- skutterudite EuRu4Sb12: RPBE atomic volume 24.9 A^3/atom
- In2Al3As4P (I-4m2): DFT (PBEsol) atomic volume 24.3 A^3/atom